DFT results

PBEsol+DMFT predicts that Ca8CoPt (space group Fm-3m) has an electronic heat capacity coefficient of 20.57 mJ/(mol K²).
PBEsol+DMFT predicts that IrCoGe2 (space group P4/mmm) has an electronic heat capacity coefficient of 8.840 mJ/(mol K²).
PBEsol+DMFT predicts that TaCo₂Ni (space group P4/mmm) has an electronic heat capacity coefficient of 21.596 mJ/(mol K²).
PBEsol+DMFT gives Cu₅NiCo₂ (space group I4/mmm) an electronic heat capacity coefficient of 129.20 mJ/(mol K²).
PBEsol+DMFT gives Ba₂PtNiS₆ (space group Fm3̄m) (under 3 GPa pressure) an electronic heat capacity coefficient of 26.70 mJ/(mol K²).
PBEsol+DMFT gives a (110)-oriented film of VRu (t ≈ 8 Å, outermost Ru atoms replaced with Mn) an electronic heat capacity coefficient of 6.388 mJ/(mol K²).
PBEsol+DMFT gives Co₂ZrGe₂ (space group I4/mmm) ((110) biaxial strain, ε = +0.8%) an electronic heat capacity coefficient of 9.615 mJ/(mol K²).
PBEsol+DMFT predicts that Cr₆N (space group P3̄1m) has an electronic heat capacity coefficient of 24.822 mJ/(mol K²).
PBEsol+DMFT gives Sr2RuAgN (space group P4/mmm) an electronic heat capacity coefficient of 4.955 mJ/(mol K²).
PBEsol+DMFT predicts that ScHf₂Fe₉ (space group R3̄m) (uniaxial ε_[0001] = -4.5%, ε⊥ = 0) has an electronic heat capacity coefficient of 133.3 mJ/(mol K²).
PBEsol+DMFT gives Co2AlSi2 (space group P-3m1) (+1.5% biaxial strain in the (10-10) plane) an electronic heat capacity coefficient of 3.945 mJ/(mol K²).
PBEsol+DMFT gives L10 CoPt (uniaxial ε_[110] = +2.4%, ε⊥ = 0) an electronic heat capacity coefficient of 52.46 mJ/(mol K²).
PBEsol+DMFT predicts that YCoSi₂ (space group Cmcm) (same cell size and shape as LaCoSi₂) has an electronic heat capacity coefficient of 14.408 mJ/(mol K²).
PBEsol+DMFT predicts that TaRhRu2 (space group I-4m2) (on the lattice of TaRhCu2) has an electronic heat capacity coefficient of 8.952 mJ/(mol K²).
PBEsol+DMFT predicts that Ti3Sb (space group Pm-3m) has an electronic heat capacity coefficient of 18.796 mJ/(mol K²).
PBEsol+DMFT predicts that FeIr₃ (space group P4/mmm) (+3.6% biaxial (110) strain at constant perpendicular cell length) has an electronic heat capacity coefficient of 21.280 mJ/(mol K²).